Calculated properties

Ga2Y [P6/mmm] was studied in PBEsol, where its volume of the unit cell (3 atoms) equals 60.63 Å³.
AlMnSc [Imma] was studied in r2SCAN, where its volume of the unit cell (12 atoms) equals 211.3 Å³.
Within SevenNet-l3i5 (machine-learned potential), PbB2ZrSO5 [P1] is found to have a volume of the unit cell (10 atoms) of 144.8 Å³ and a volume per atom of 14.48 Å³.
Within SevenNet-0 (machine-learned potential), Cu3MoTi3 [R3m] (remark: doubtful: it relaxed to a cell whose proportions differ from the given one's by over 8%) is found to have a volume of the unit cell (hexagonal axes, Z = 3) of 308.4 Å³.
Within r2SCAN, SrAuIn3 [I4mm] is found to have a volume of the unit cell of 264.5 Å³ and a number of formula units Z of 2.
Within rigid-ion Morse (force field), SnGeSi2O8 [Imm2] is found to have a volume of the unit cell of 228.9 Å³ and a number of atoms in the cell of 24.
Within r2SCAN+rVV10, ThBi2O4Te [P4/mmm] is found to have a volume of the unit cell (Z = 1) of 144.8 Å³.
Within PET-OMAD-S (machine-learned potential), bcc indium metal is found to have a volume of the unit cell of 51.67 Å³ and a number of atoms in the cell of 2.
CuAuBr2Cl2 [C2/c] was studied in r2SCAN+rVV10, where its volume of the unit cell equals 630.0 Å³, its number of formula units Z equals 4 and its volume per atom equals 26.25 Å³.
Zn8Co4Sc [I4/mmm] was studied in r2SCAN, where its volume of the unit cell equals 353.6 Å³ and its number of atoms in the cell equals 26.
Within SevenNet-0+D3(BJ) (machine-learned potential), BiScSb2Se2Te4 [Pm] is found to have a volume of the unit cell of 294.0 Å³, a number of formula units Z of 1 and a volume per atom of 29.40 Å³.
Within LDA, GaIr3 [I4/mcm] is found to have a volume of the unit cell of 221.0 Å³ and a number of formula units Z of 4.
Within PBE, cubic SnTiO3 [Pm-3m] is found to have a volume of the unit cell (Z = 1) of 61.40 Å³ and a volume per atom of 12.28 Å³.
W3Zr3Sb2 [R32] was studied in PET-MAD-S 1.6 (machine-learned potential), where its volume of the unit cell (hexagonal axes, Z = 3) equals 453.8 Å³ and its volume per atom equals 18.91 Å³.
ZrCu2Sn [P63/mmc] was studied in SOGGA, where its volume of the unit cell (8 atoms) equals 130.6 Å³.
Within PBE, Cr3CaO4 [Pm-3n] is found to have a volume of the unit cell (Z = 2) of 181.4 Å³.
Within PET-OMAD-S (machine-learned potential), scheelite strontium tungsten oxide [I4_1/a] is found to have a volume of the unit cell (24 atoms) of 346.1 Å³.
N2OC2F33P5 [R3m] was studied in r2SCAN+rVV10, where its volume of the unit cell (hexagonal axes, 129 atoms) equals 1743 Å³.
Ni5Fe [P4/mmm] was studied in EAM (force field), where its volume of the unit cell (Z = 1) equals 64.13 Å³.
Within HSE06, KCuCdTe2 [Pnma] is found to have a volume of the unit cell (20 atoms) of 604.0 Å³.
SnZrSr2O6 [Fm-3m] was studied in PBEsol, where its volume of the unit cell (40 atoms) equals 550.0 Å³ and its volume per atom equals 13.75 Å³.
Within MACE-MPA-0 (machine-learned potential), Sc5Ag4Cd [P4/mmm] is found to have a volume of the unit cell of 208.0 Å³ and a number of formula units Z of 1.
Sc3LuS4F4 [I4mm] was studied in PBEsol, where its volume of the unit cell equals 330.9 Å³ and its number of formula units Z equals 2.
Ga2In2SSe3 [P3m1] was studied in PET-MAD-S 1.6+D3(BJ) (machine-learned potential), where its volume of the unit cell equals 207.5 Å³ and its number of formula units Z equals 1.